With r²SCAN+U+rVV10, we obtain for Rb2FeAuCl6 in No. 12 a unit cell volume of 523.0 Å³, a number of formula units Z of 2 and a volume per atom of 26.15 Å³.
Calculations on PtTi2O6 in No. 14 with r2SCAN yield a unit cell volume (18 atoms) of 190.8 Å³.